Simulation summary

H4TeY2 in P-3m1, #164 was studied in r²SCANh, where its magnetic moment equals 0.00 μB/formula unit.
Within DFT (r2SCAN), AlScZr in P63/mmc, #194 is found to have a net magnetic moment of 0.00 μB per formula unit.
Within DFT (r2SCAN), LuCuSi in P-6m2 is found to have a magnetic moment of 0.00 μB per formula unit.
RbV2O5 in Pmmn was studied in PBE+U (remark: doubtful: a reported test of magnetic order or of stability may not show what is said of it; another spin order may be lower), where its total magnetic moment equals 1.00 μB per formula unit.
Within DFT (r2SCAN), S3Sn2Sr in P-3m1, #164 is found to have a magnetic moment of 0.00 μB per formula unit.
CdMn2PdSb2 in R3m, #160 was studied in DFT (PBEsol) (remark: not the ground state), where its total spin moment equals 9.09 μB per formula unit.
Within optB88-vdW, GaMnZn in P4/nmm, #129 (remark: other calculations of this phase find no net moment) is found to have a total spin moment of 2.5 μB per formula unit.
iridium monosilicide (IrSi) in P213, #198 was studied in DFT (r2SCAN), where its total magnetic moment per formula unit equals 0.00 μB.
Within DFT (r2SCAN), LiMgAg3 in P21/m is found to have a magnetic moment of 0.00 μB per formula unit.
Within DFT (r2SCAN), Co4GdSi3Zn in I4mm, #107 is found to have a net moment of 0.00 μB per formula unit.
Within DFT (r2SCAN), AsTeV in Immm, #71 is found to have a magnetic moment per formula unit of 0.00 μB.
GaGe2Sc5 in I4/mcm, #140 was studied in DFT (r2SCAN), where its magnetic moment equals 0.00 μB/formula unit.
Within DFT (r2SCAN), Au2F8Pt in P21/c, #14 is found to have a total magnetic moment of 2.00 μB/formula unit.
Within HSE06+D3, Cu2SiTe4Zn in I-42m, #121 is found to have a net moment of 0.00 μB/formula unit.
L21 MnNi2Si was studied in AM05, where its net moment per formula unit equals 3.76 μB.
TaFe9Al2 in P4/mmm was studied in DFT (r2SCAN), where its net magnetic moment equals 19.52 μB/formula unit.
Within r²SCAN+U, Ba3MgMo2O9 in C2, #5 is found to have a net moment of 0.00 μB per formula unit.
CrNiSe2 in P-3m1 was studied in HSEsol, where its net moment equals 2.0 μB/formula unit.
Within DFT (PBEsol), FMnN in Cmmm, #65 (remark: another spin order may be lower) is found to have a net magnetic moment per formula unit of 2.95 μB.
Within DFT (r2SCAN), Ba2O6SbZn in Fm-3m, #225 is found to have a magnetic moment per formula unit of 1.0 μB.
Within DFT (r2SCAN), AgMg4Pb3 in P4/mmm, #123 is found to have a magnetic moment of 0.00 μB per formula unit.
Within r²SCAN+rVV10, PdRuF6 in R-3 is found to have a magnetic moment per formula unit of 0.00 μB.
Within r²SCAN+rVV10, AgAlGeTe4 in I-4, #82 is found to have a total magnetic moment of 0.00 μB/formula unit.
Within DFT (r2SCAN), CuF12FeRh2 in P-1, #2 (remark: another spin order may be lower) is found to have a magnetic moment per formula unit of 7.00 μB.
Within DFT (r2SCAN), ZnBeAlPN4 in Pna21 is found to have a magnetic moment of 0.00 μB per formula unit.
Mo(OH)3·H2O in P1, #1 was studied in r²SCAN+U+rVV10, where its total spin moment per formula unit equals 0.00 μB.
B8GaV3 in P-6m2, #187 was studied in DFT (r2SCAN), where its magnetic moment equals 0.00 μB/formula unit.
Co2La in R3m, #160 was studied in DFT (r2SCAN), where its total spin moment equals 0.00 μB per formula unit.
cupric telluride (CuTe) in R-3m, #166 was studied in r²SCAN+rVV10, where its magnetic moment equals 0.00 μB per formula unit.
Co4Fe3Ge in P4/mmm, #123 was studied in LDA (VWN), where its magnetic moment equals 14.21 μB per formula unit.
Within r²SCANh, AgIrO3 in Pmma, #51 is found to have a magnetic moment of 0.00 μB per formula unit.
Within DFT (r2SCAN), CaK2O7Ta2 in I4/mmm, #139 is found to have a total spin moment per formula unit of 0.00 μB.